With r2SCAN+SOC, we obtain for p-type transport in cubic NaAsF6 (sodium hexafluoroarsenate) [Fm-3m, no. 225] (remark: The holes are so heavy that they may hop rather than move in bands, which the calculation assumes) a S at carrier concentration 1e+18 cm⁻³ and T = 600 K of 894 μV/K, a S at carrier concentration 1e+19 cm⁻³ and T = 600 K of 696 μV/K, a S at carrier concentration 1e+20 cm⁻³ and T = 600 K of 497 μV/K and a S at carrier concentration 1e+21 cm⁻³ and T = 600 K of 298 μV/K.
With DFT-r2SCAN, we obtain for orthorhombic FeCeH5 [Immm, no. 71] an EFG tensor eigenvalue Vzz for Fe of 10.7 ×10²¹ V/m² and an asymmetry parameter of the electric field gradient at Fe of 0.16.